Crystal; Space group; Case; Theory; Isomer shift at Ir nuclei with respect to a metallic Ir absorber [mm/s]
hexagonal Al6IrSi2; P-62m, #189; Ir-193 Moessbauer spectrometry; DFT-r2SCAN; 1.11
orthorhombic AlIrLa; Pbcm, #57; Ir-193 Moessbauer spectrometry; DFT-r2SCAN; 1.42
orthorhombic IrSmSb; Pnma, #62; Ir-193 Moessbauer spectrometry; DFT-r2SCAN; -0.10
orthorhombic Al6Cu5Ir; Immm, #71; Ir-193 Moessbauer spectrometry; DFT-r2SCAN; -0.14
RbNiIrCl6; P312; 193Ir Mössbauer spectrum; r²SCAN+rVV10; -1.94
tetragonal IrMnZr2; P4/mmm, #123; Ir-193 Moessbauer spectrometry; DFT-r2SCAN; 1.42